Compound, Space group, Method, Remark, Magnetic moment [μB/atom]
orthorhombic Au1 P1 Rb2, "Cmcm, No. 63", r²SCAN+rVV10, -, 0.00
tetragonal K1 Li1 Mg1 S2, "I-4m2, No. 119", r²SCAN+rVV10, -, 0.00
hexagonal ammonium fluoride, -, optB86b-vdW, -, 0.00
CaIn2Sn, P4/mmm, r²SCAN, -, 0.00
CsInSn2Te6, P1, r²SCAN, -, 0.00
BaMg2Ga2N4, P4/m, r²SCAN, -, 0.00
cubic Ag1 Li2 Si1, "F-43m, No. 216", r²SCAN+rVV10, -, 0.00
monoclinic Cs1 F4 I2 K1, "C2/m, No. 12", r²SCAN+rVV10, -, 0.00
alpha-potassium tetrafluoroargentate(II), -, GGA-PBE, -, 0.11
tetragonal rubidium ferrite, "I-42d, No. 122", r²SCAN, -, 0.00
Zr2Zn3Al3, Im-3m, r²SCAN, -, 0.00
monoclinic Ce2 O6 Zr1, "P2_1/m, No. 11", r²SCAN, -, 0.00
LaNiGe, P63/mmc, r²SCAN, -, 0.00
cubic Al1 F6 Li1 Rb2, "Fm-3m, No. 225", GGA-PBE, -, 0.00
Ir2FeGa, Fm-3m, r²SCAN, -, 1.14
monoclinic Ba8 O14 Zr3, "P2/c, No. 13", r²SCAN, -, 0.00
tetragonal Cs1 Te4 Y1, "P4/nbm, No. 125", r²SCAN+rVV10, -, 0.00
CoB2O4, C2/c, r²SCAN, -, 0.00
YIrAl, Pnma, r²SCAN, -, 0.00
triclinic Br2 Cr1 I1, "P1, No. 1", r²SCAN+rVV10, -, 0.75
orthorhombic Cr2 K1 O8 Tb1, "P2_12_12_1, No. 19", r²SCAN, 4f moments left out, 0.00
tetragonal Co4 Ga1 Mn2 P1, "I4_1/amd, No. 141", r²SCAN, -, 1.25
orthorhombic Al1 Li5 Si2, "Pmmn, No. 59", GGA-PBE, -, 0.00
cubic Cd1 Cs1 Sb1, "P2_13, No. 198", r²SCAN, -, 0.00